Computed values

[PET-OMat-S+D3(BJ) (machine-learned potential)] Sc4InN5 [Immm]: volume of the unit cell (20 atoms) = 230.4 Å³
[r2SCAN+rVV10] Cd2Sn2Sb3As [C2]: unit cell volume = 523.0 Å³, number of formula units Z = 2
[r2SCAN+D4] Y2Hg9Ge4F24 [P-1]: unit-cell volume = 624.0 Å³, number of atoms in the cell = 39
[HSE06 hybrid DFT] ThPN [Cmcm]: volume of the conventional unit cell (12 atoms) = 221.4 Å³
[DFT (PBEsol)] WO3 [P4/nmm]: conventional cell volume = 111.5 Å³, number of formula units Z = 2, volume per atom = 13.94 Å³
[DFT (PBEsol)] PbBi2HfO6 [R3]: volume of the conventional unit cell (hexagonal axes) = 464.9 Å³, number of formula units Z = 3
[r2SCAN meta-GGA] Cu2AgAu [P2/m]: cell volume V = 58.74 Å³, number of atoms in the cell = 4, volume per atom = 14.68 Å³
[PBEsol+U] Cs2UO4 [Cmmm]: unit-cell volume (14 atoms) = 367.1 Å³
[HSE06 hybrid DFT] TlSc3Te5 [C2/m]: cell volume V = 2364 Å³, number of formula units Z = 8
[r2SCAN meta-GGA] Tl5Ag4Te4 [I4/m]: unit cell volume = 763.9 Å³, number of atoms in the cell = 26
[HISS+SOC] Sc4Hf2AlInC2 [I4/mmm]: unit cell volume (20 atoms) = 360.5 Å³
[r2SCAN meta-GGA] Ni3CuAl2 [P3m1]: volume of the conventional unit cell (Z = 1) = 70.87 Å³